Computed values

Calculations on AuScCaTe3 (P21/m) with PBEsol yield a unit cell volume of 315.3 Å³ and a number of formula units Z of 2. Calculations on ZnAuLa2Si2 (P-6m2) with PET-MAD-S 1.6 (machine-learned potential) yield a unit cell volume of 138.0 Å³ and a number of formula units Z of 1. With LDA, we obtain for AlCu (P42/mmc) a unit cell volume of 101.8 Å³, a number of atoms in the cell of 8 and a volume per atom of 12.72 Å³. With PET-MAD-S 1.6 (machine-learned potential), we obtain for Y3Au2Al7 (R-3m) a unit cell volume (hexagonal axes) of 695.0 Å³ and a number of formula units Z of 3. With r2SCAN, we obtain for MoTiZr (Imma) a unit cell volume of 222.2 Å³ and a number of atoms in the cell of 12. With r²SCAN+U, we obtain for Rh2GaFeCu2O7 (R3m) a unit cell volume (hexagonal axes, Z = 3) of 442.6 Å³. Calculations on ScNiC2 (P4/nmm) with optB88-vdW yield a unit cell volume of 82.48 Å³ and a number of formula units Z of 2. Calculations on In7NP6 (R3m) with r2SCAN yield a unit cell volume (hexagonal axes) of 1017 Å³ and a number of atoms in the cell of 42. Calculations on Sr2SbVO6 (P4/mmm) with PBEsol yield a unit cell volume of 125.6 Å³ and a number of atoms in the cell of 10. Calculations on BiSc3As2 (P-3m1) with r2SCAN yield a unit cell volume of 135.1 Å³ and a number of atoms in the cell of 6. Calculations on ordered Mg0.5Cd0.5Se (P-4m2) with WC yield a unit cell volume of 110.1 Å³, a number of atoms in the cell of 4 and a volume per atom of 27.51 Å³. Calculations on ordered Rb0.5K0.5NaSe0.25S0.75 (I4mm) with SevenNet-0 (machine-learned potential) yield a unit cell volume of 687.9 Å³ and a number of atoms in the cell of 24. With r2SCAN, we obtain for CrTe5 (P2/m) a unit cell volume of 181.0 Å³ and a number of formula units Z of 1. Calculations on Hf5GaLa3Se3S10 (C2/m) with r2SCAN yield a unit cell volume of 2149 Å³ and a number of formula units Z of 4. With HSE06+D3, we obtain for carbon disulfide (P42/mnm) a unit cell volume (6 atoms) of 186.2 Å³. Calculations on Cd3Se2S (Cmc21) with r²SCAN+rVV10 yield a unit cell volume (Z = 4) of 653.5 Å³. With PBEsol, we obtain for Al3B3P4As2 (P3m1) a unit cell volume (12 atoms) of 198.7 Å³. With PET-OMAD-S+D3(BJ) (machine-learned potential), we obtain for Na2KCsS2 (P4mm) a unit cell volume of 155.6 Å³, a number of formula units Z of 1 and a volume per atom of 25.93 Å³. Calculations on PtCdSe2 (P-3m1) with MACE-MPA-0 (machine-learned potential) (remark: doubtful: it relaxed to a cell whose proportions differ from the given one's by over 8%) yield a unit cell volume (Z = 1) of 105.4 Å³. With HSE06, we obtain for CsPaO3 (Pm-3m) a unit cell volume of 85.90 Å³ and a number of formula units Z of 1. Calculations on Na2ThP2 (P-3m1) with r2SCAN yield a unit cell volume of 123.0 Å³ and a number of formula units Z of 1. Calculations on barium disilicide (C2/m) with PET-OMAD-S (machine-learned potential) yield a unit cell volume (Z = 4) of 294.6 Å³. Calculations on Tl6WO12 (R-3) with PBEsol yield a unit cell volume (hexagonal axes, Z = 3) of 776.5 Å³ and a volume per atom of 13.62 Å³. Calculations on Pb2TlSm (P4/mmm) with r2SCAN yield a unit cell volume of 227.8 Å³, a number of formula units Z of 2 and a volume per atom of 28.48 Å³. With MACE-MPA-0+D3(BJ) (machine-learned potential), we obtain for SnGe2SiO8 (P2/m) a unit cell volume of 117.9 Å³ and a number of formula units Z of 1. With r²SCAN+rVV10, we obtain for RbCsSe (P41) a unit cell volume (Z = 4) of 526.1 Å³ and a volume per atom of 43.84 Å³. Calculations on CoCs2S2F (P-3m1) with PBEsol yield a unit cell volume (Z = 1) of 126.6 Å³. Calculations on BaPbHf2O6 (Pmm2) with r2SCAN yield a unit cell volume (10 atoms) of 143.1 Å³. Calculations on SnVZr (I4/mmm) with r²SCAN+SOC yield a unit cell volume (12 atoms) of 234.9 Å³. Calculations on Ni3Pu (Pm-3m) with AM05 yield a unit cell volume of 53.67 Å³ and a number of atoms in the cell of 4. With r2SCAN, we obtain for PtGdSi2 (Cmcm) a unit cell volume (16 atoms) of 293.1 Å³ and a volume per atom of 18.32 Å³. Calculations on MoCrN2 (P4/mmm) with PET-OMat-S (machine-learned potential) yield a unit cell volume of 37.87 Å³ and a number of atoms in the cell of 4.